Computed values

According to r²SCAN, RbK2OF (space group P2_1/m) has an energy above the convex hull of 56 meV per atom, an energy of cohesion of 3.03 eV/atom and a mass density of 2.94 g/cm³. According to r²SCAN+U, SrCu(TeO3)2 (space group C2/c) has an energy above the convex hull of 50 meV per atom, a mass density of 5.03 g/cm³ and a formation enthalpy with spin-orbit coupling of -1.588 eV/atom. At the r²SCAN level, CaHAsO4 (space group P2/c) shows an energy above the convex hull of 36 meV per atom, an energy of cohesion of 4.64 eV/atom and a mass density of 3.61 g/cm³. In the lab, CaHAsO4 (weilite, P-1) shows a density of 3.48 g/cm³ (measured specific gravity). According to r²SCAN+rVV10, TlBeGaCl4 (space group P2_1/m) has an energy above the convex hull of 52 meV per atom, an energy of cohesion of 3.41 eV/atom, a mass density of 4.12 g/cm³ and a formation enthalpy with spin-orbit coupling of -1.303 eV/atom. At the r²SCAN level, K2FeNp3O12 (space group C2/m) shows an energy above the convex hull of 84 meV per atom, an energy of cohesion of 5.56 eV/atom, a mass density of 5.59 g/cm³ and a formation enthalpy with spin-orbit coupling of -2.635 eV/atom. According to r²SCAN, schaurteite (Ca3Ge(SO4)2(OH)6·3H2O) has an energy above the convex hull of 0.0 meV per atom, an energy of cohesion of 4.38 eV/atom and a mass density of 2.66 g/cm³. In experiments on Ca3Ge(OH)6(SO4)2(H2O)3 (schaurteite), the density is 2.64 g/cm³ (calculated from X-ray cell). According to r²SCAN, RbC2N3 (space group P2_1/c) has an energy above the convex hull of 0.0 meV per atom, an energy of cohesion of 5.31 eV/atom and a mass density of 2.48 g/cm³. At the r²SCAN+rVV10 level, Bi2OS2 (space group Ibam) shows an energy above the convex hull of 78 meV per atom, an energy of cohesion of 3.53 eV/atom, a mass density of 7.64 g/cm³ and a formation enthalpy with spin-orbit coupling of -0.558 eV/atom. According to r²SCAN, Rb2Bi(IO3)5 (space group Aem2) has an energy above the convex hull of 0.0 meV per atom, an energy of cohesion of 3.02 eV/atom, a mass density of 5.17 g/cm³ and a formation enthalpy with spin-orbit coupling of -0.697 eV/atom. According to r²SCAN, CdZnSi2P4 (space group I-4) has an energy above the convex hull of 14 meV per atom, an energy of cohesion of 3.51 eV/atom and a mass density of 3.70 g/cm³. At the r²SCAN level, Li2AcInO4 (space group I-42m) shows an energy above the convex hull of 57 meV per atom, an energy of cohesion of 4.98 eV/atom, a mass density of 6.61 g/cm³ and a formation enthalpy with spin-orbit coupling of -2.428 eV/atom. According to r²SCAN+rVV10, Ba3NBr3 (space group C2/m) has an energy above the convex hull of 7 meV per atom, an energy of cohesion of 4.22 eV/atom and a mass density of 4.51 g/cm³. At the r²SCAN level, CaZnGe2O6 (space group C2/c) shows an energy above the convex hull of 35 meV per atom, an energy of cohesion of 4.96 eV/atom and a mass density of 4.32 g/cm³. At the r²SCAN level, Ba3MgGe2 (space group Ibam) shows an energy above the convex hull of 74 meV per atom, an energy of cohesion of 3.16 eV/atom and a mass density of 4.57 g/cm³. According to r²SCAN+U+rVV10, alpha-VO(SO4) has an energy above the convex hull of 11 meV per atom and a mass density of 3.52 g/cm³. Experimentally, VO(SO4) (P4/n) has a density of 3.36 g/cm³ (α, powder, X-ray density). At the r²SCAN+U level, HgCd2PuO6 (space group P1) shows an energy above the convex hull of 105 meV per atom and a mass density of 8.54 g/cm³. At the r²SCAN level, CaMnPH (space group P4/nmm) shows an energy above the convex hull of 0.0 meV per atom, an energy of cohesion of 3.67 eV/atom and a mass density of 3.34 g/cm³. According to r²SCAN, SrZn2F6 (space group P-31m) has an energy above the convex hull of 13 meV per atom, an energy of cohesion of 4.24 eV/atom and a mass density of 4.34 g/cm³. At the r²SCAN level, ScCmSe3 (space group Cmcm) shows an energy above the convex hull of 0.0 meV per atom, an energy of cohesion of 5.10 eV/atom, a mass density of 7.24 g/cm³, a total magnetic moment of 0.00 μB per formula unit and a formation enthalpy with spin-orbit coupling of -2.004 eV/atom. According to r²SCAN, KSeF5 (space group Pnma) has an energy above the convex hull of 0.0 meV per atom, an energy of cohesion of 3.36 eV/atom and a mass density of 3.28 g/cm³. According to r²SCAN+rVV10, Ba2SmInS5 (space group Cmc2_1) (remark: 4f levels left out) has an energy above the convex hull of 7 meV per atom and a mass density of 4.80 g/cm³. According to r²SCAN, Zn2Ti3O8 (space group C2/m) has an energy above the convex hull of 47 meV per atom, an energy of cohesion of 5.83 eV/atom and a mass density of 4.63 g/cm³. Measurements on ZnTi1.5O4 (alloy, spinel, Fd-3m) find a density of 4.52 g/cm³ (X-ray density). According to r²SCAN+rVV10, RbCaErBr6 (space group P-31c) (remark: 4f levels left out) has an energy above the convex hull of 11 meV per atom and a mass density of 3.86 g/cm³. According to r²SCAN+rVV10, Rb2Pm2PaSe6 (space group C2/m) (remark: 4f levels left out) has an energy above the convex hull of 8 meV per atom, a mass density of 5.15 g/cm³, a net non-4f magnetic moment of 1 μB per formula unit and a formation enthalpy with spin-orbit coupling of -1.902 eV/atom. According to r²SCAN, CuPtRhS4 (space group Imma) has an energy above the convex hull of 0.0 meV per atom, an energy of cohesion of 4.39 eV/atom, a mass density of 6.73 g/cm³ and a formation enthalpy with spin-orbit coupling of -0.555 eV/atom. According to r²SCAN+rVV10, KRuBr5 (space group P-1) has an energy above the convex hull of 32 meV per atom, an energy of cohesion of 2.96 eV/atom and a mass density of 4.45 g/cm³. According to r²SCAN, Cs2RhU3O12 (space group R-3m) has an energy above the convex hull of 34 meV per atom, an energy of cohesion of 5.89 eV/atom, a mass density of 6.58 g/cm³ and a formation enthalpy with spin-orbit coupling of -2.758 eV/atom. According to r²SCAN, Li3InN2 (space group Ia-3) has an energy above the convex hull of 0.0 meV per atom, an energy of cohesion of 3.23 eV/atom and a mass density of 4.23 g/cm³. According to r²SCAN+U, Cr2(PO4)(P2O7) (space group C2/c) has an energy above the convex hull of 12 meV per atom and a mass density of 3.24 g/cm³. According to r²SCAN+rVV10, FrCuPaSe3 (space group Cmcm) has an energy above the convex hull of 0.0 meV per atom, a mass density of 6.93 g/cm³ and a formation enthalpy with spin-orbit coupling of -1.361 eV/atom. At the r²SCAN+U level, Ca2CrNb2O8 (space group P-1) shows an energy above the convex hull of 122 meV per atom and a mass density of 4.51 g/cm³. At the r²SCAN+rVV10 level, Tl4Dy3YS8 (space group R-3m) (remark: 4f levels left out) shows an energy above the convex hull of 0.0 meV per atom, a mass density of 6.68 g/cm³ and a formation enthalpy with spin-orbit coupling of -1.703 eV/atom.